Crystal	Space group	Functional	C11 [GPa]	C12 [GPa]	C13 [GPa]	C22 [GPa]	C23 [GPa]	C33 [GPa]
BaIn2Te2S2	Cccm	r2SCAN+rVV10	77.8	16.7	18.6	44.7	13.8	46.7